Computed values

At the r²SCAN level, Gd2AsO2 (P-1) shows a mean atomic volume of 19.7 Å³/atom.

At the r2SCAN+U level, PuFeAcO6 (P312) shows a d_NN(Fe–O) of 2.03 Å, a d_NN(Pu–O) of 2.06 Å and a d_NN(Ac–O) of 2.54 Å.

At the r²SCAN level, Pt dopant on the interfacial Co site of the CoSi2(110)/Si(110) contact (1.59×10¹⁴/cm²) (remark: an idealized interface; this method failed its lab check) shows an electron injection barrier at the contact of 0.32 eV and a barrier height for hole injection from the contact of 0.46 eV.

At the r²SCAN level, CuYOS (P2_1) shows a hull distance of 138 meV atom⁻¹, a cohesive energy (E_coh) of 5.60 eV/atom and a crystallographic density D_x of 4.09 g/cm³.

According to HSE06, a random substitutional alloy of MgxCu1−xWO4 (x = 0.25) (P2/c) (remark: The cell didn't keep the structure that is given, since it was strained by 6%, so its values are those of a distorted form) has a theoretical E_g of 3.31 eV.

At the r2SCAN+rVV10 level, NbSe2(0001) on Cu2O(111) (remark: this method failed a lab check: work of separation) shows an ideal work of separation (W_sep) of 0.801 J m-2.

At the r2SCAN+U+rVV10 level, CuFe2Cl8 (C2/m) shows a heat of formation of -0.88 eV/atom.

At the r²SCAN level, LuNi2Be3 (P6/mmm) shows a modulus of the nickel nuclear quadrupole coupling e²Qq/h of 17.8 MHz, a max. NQR freq. (Ni) of 8.91 MHz, an EFG V_zz (Be) of 0.45 ×10²¹ V/m², a Be-site field-gradient asymmetry parameter of 0.68, a modulus of the beryllium nuclear quadrupole coupling e²Qq/h of 0.572 MHz and a max. NQR freq. (Be) of 0.307 MHz.

At the r²SCAN level, AlMn (Pmma) shows a mean atomic volume of 14.0 Å³/atom.

According to HSE06, Bi2CuFeAg2O8 (P-4) has a largest on-site spin moment of 3.278 Bohr magnetons.

According to rVV10, Ge2RuNbO6 (R3) (remark: without LO-TO splitting) has a highest phonon wavenumber at q = 0 (without LO–TO splitting) of 654 1/cm.

At the r²SCAN level, Ni7Fe (Fm-3m) shows an electronic DOS in a window of about ±0.2 eV centered on the Fermi energy of 0.869 states/eV per atom, a spin polarisation of the electronic states near the Fermi level of -71.99 % and a largest on-site spin moment of 3.162 Bohr magnetons.

According to r²SCAN, a FeCaO3(101) slab (P2_1/m) has a surface energy of 0.54 J m-2.

According to r²SCAN, AgLaSi (Immm) has a mean atomic volume of 23.6 Å³/atom.

According to r2SCAN+rVV10, BiCeCa (I4/mmm) has a cohesive energy (E_coh) of 3.89 eV/atom, a crystallographic density D_x of 6.86 g/cm³ and a formation energy per atom including spin-orbit coupling of -0.827 eV/atom.

According to GGA-PBEsol, Pd3K2Se4 (Fmmm) (remark: doubtful) has a static dielectric constant κ of 13.5.

According to r2SCAN + spin-orbit coupling, CsBi3Se5 (Pnma) has a band gap E_g including spin-orbit coupling (r2SCAN) of 0.72 eV.

According to r2SCAN+rVV10, a CdSiAs2(110)/AlGaAs2(100) [zincblende (110)] junction (remark: not checked against measurements) has a valence band discontinuity ΔE_v (positive if higher in CdSiAs2) of 0.06 eV and a conduction band discontinuity ΔE_c (positive if higher in CdSiAs2) of -0.20 eV.

According to r2SCAN+rVV10, F-43m ScPtSb(100) on I4/mmm Sr3Ti2O7(001) has an ideal work of separation (W_sep) of 0.69 J m-2, a minimum atom–atom distance between film and substrate of 2.05 Å and a dipole-induced potential shift at the interface of 1.44 eV.

At the r²SCAN level, CoHf3 (Cmcm) shows a volume dependence of the magnetic moment, ∂ln m/∂ln V of 2.03 and a B of 118 GPa.

At the r²SCAN level, Ca2Ir (I4/mcm) shows an unscreened Drude plasma frequency ħω_p of 4.19 eV, a smallest eigenvalue of the unscreened plasma frequency tensor of 3.46 eV, an energy of the lowest-lying plasmon of 8.90 eV, a solar energy absorption of an opaque layer of 48 %, a daylight transmittance of a 10 nm film of 40 % and a width of the hyperbolic frequency range of 0.00 eV.

At the r2SCAN+rVV10 with HSE06 band edges level, interstitial H in SiAsTe3 (R-3) (in the growth that favours it most) shows a ΔE_f(q = +1) with the Fermi energy at the VBM of 1.24 eV and a ΔE_f(q = -1) with the Fermi energy at the VBM of 1.67 eV.

At the r²SCAN level, CoNiB (Fmmm) shows a largest atom-resolved magnetic moment of 1.48 Bohr magnetons, a net magnetization of 0.00 T, an absolute DOS spin polarization at E_F of 0.00 % and an energy by which FM order is favored over the best competing order of -44 meV per magnetic atom.

At the r²SCAN level, AlAu2Mg3Y3 (P-62m) shows an EFG V_zz (Al) of 0.93 ×10²¹ V/m², an Al-site field-gradient asymmetry parameter of 0.00, a modulus of the aluminum nuclear quadrupole coupling e²Qq/h of 3.30 MHz and a max. NQR freq. (Al) of 0.990 MHz.

At the r2SCAN + spin-orbit coupling level, CoScBC (P4/nmm) shows a m_L(Co) with spins along the c direction of 0.056 Bohr magnetons and a μ_orb of Co (spins ∥ a) of 0.046 Bohr magnetons.

According to r²SCAN, Rh5Zn (C2/m) has a bulk elastic modulus of 250 GPa.

According to r²SCAN, Mg4Pt5Cu (P4/mmm) has a Pt 5d partial density of states at the Fermi level per eV per Pt atom of 0.20 and a Cu 3d partial density of states at the Fermi level per eV per Cu atom of 0.21.

According to GGA-PBEsol, Sn_Sb (6-fold site) in InSb-IV (Cmcm) (1/12 substitution) has a unit cell dimension a of 6.019 Å, a unit cell dimension b of 6.166 Å, a unit cell dimension c of 17.51 Å, an avg. dopant–NN distance (6 neighbors) of 3.048 Å and a relative variation of the volume per atom of -0.596 %.

At the r2SCAN+U level, gillespite-type CrCaSi4O10 (at a temperature of 300 K) shows a median speed of heat-carrying phonons along the highest-κ direction of 2.2 km s⁻¹.

According to r²SCAN, a BeCdSe2(120) slab (Pna2_1) has a surface energy of 0.39 J m-2.

At the HSE06 level, InSc2S (R-3m) (+1.5% strain applied along the [1-100] axis) shows a theoretical E_g of 0.00 eV.

At the GGA-PBEsol level, Sn2CoMn3V2 (R3m) shows a single-crystal elastic constant C44 of 95.35 GPa, a VRH Poisson's ratio of 0.307, a longitudinal sound velocity v_l (polycrystalline) of 6.211 km s⁻¹, a polycrystalline transverse sound velocity of 3.279 km s⁻¹ and a Debye characteristic temperature from elastic data of 464.7 K.